r2SCAN gives Ni8RhPt2 [C2/m, No. 12] a heat of formation of -0.05 eV/atom.

r2SCAN predicts that PtAu3Sn6 [P2_1/c, No. 14] has a heat of formation of -0.16 eV/atom.

r²SCAN+rVV10 gives CsAuSe2 [P4/mbm, No. 127] a heat of formation of -0.71 eV/atom.

r2SCAN gives K2AgS8O26 [P-1, No. 2] a heat of formation of -1.33 eV/atom.

MACE-MPA-0 (machine-learned potential) gives CaZn2GaAl [Imm2, No. 44] a heat of formation of -0.33 eV/atom.

r2SCAN gives RbLiHg2F8 [P-1, No. 2] a heat of formation of -1.88 eV/atom.

r2SCAN gives Cs2ZrGe2O7 [C2/c, No. 15] a heat of formation of -2.40 eV/atom.

PBEsol gives Ta3WGe3 [R3m] a heat of formation of 0.14 eV/atom.

TM gives LiZn2InO4 [I-42m] (remark: doubtful: it includes the strain energy of another functional's geometry) a heat of formation of -1.58 eV/atom.

Experimentally, Na2B8O13 (P21/c) has a formation enthalpy of -1413.2 kcal/mol (298 K). B3LYP gives Na2B8O13 [P2_1/c, No. 14] a heat of formation of -2.63 eV/atom.

r²SCAN+rVV10 gives Ba2ThBe2As4 [C2/m, No. 12] a heat of formation of -1.10 eV/atom.

HSE06 gives La3SbBiAs [C2/c, No. 15] a heat of formation of -1.52 eV/atom.

r2SCAN predicts that CsPuBS4 [P-1, No. 2] has a heat of formation of -1.35 eV/atom.

MS1 predicts that Mo3Au5 [Cmmm] (remark: doubtful: it includes the strain energy of another functional's geometry) has a heat of formation of 0.28 eV/atom.

PET-MAD-S 1.6 (machine-learned potential) predicts that In2Al3Sb5 [R3m, No. 160] has a heat of formation of -0.24 eV/atom.

r²SCAN+U predicts that Sc3CrO6 [R-3, No. 148] has a heat of formation of -3.56 eV/atom.

r²SCAN+rVV10 predicts that C17H14CoN2O4 [P-1, No. 2] has a heat of formation of -0.27 eV/atom.

mBEEF predicts that GaCu3 [Pm-3m, No. 221] has a heat of formation of -0.15 eV/atom.

r²SCAN+rVV10 gives KNa2BS3 [Pmmn, No. 59] a heat of formation of -1.13 eV/atom.

rev-vdW-DF2 predicts that Sb2As2Se3Te3 [R3m] has a heat of formation of -0.13 eV/atom.

MACE-MPA-0 (machine-learned potential) predicts that VCrPt6 [P-6m2] has a heat of formation of -0.32 eV/atom.

r2SCAN gives Ta4Co3IrGe4 [R3m, No. 160] a heat of formation of -0.14 eV/atom.

r²SCAN+rVV10 predicts that Ag2GeSeS2 [Cc] has a heat of formation of -0.25 eV/atom.

r²SCAN+rVV10 predicts that ZnScTe [R-3m] has a heat of formation of -0.86 eV/atom.